At the r2SCAN+U level, NiTa2Te2O10 [P-1] (at 600 K) shows a single-grain lattice thermal conductivity κ_l (a axis, 100 nm grain) of 1.9 W/(m K), an intragranular κ_lat along the b axis (grain size 100 nm) of 2.1 W/(m K) and a single-grain lattice thermal conductivity κ_l (c axis, 100 nm grain) of 2.5 W/(m K).
According to r2SCAN, Al3O3N [R-3m] (at 300 K) has a single-grain lattice thermal conductivity κ_l (a axis, 100 nm grain) of 20 W/(m K), an intragranular κ_lat along the b axis (grain size 100 nm) of 20 W/(m K) and a single-grain lattice thermal conductivity κ_l (c axis, 100 nm grain) of 23 W/(m K).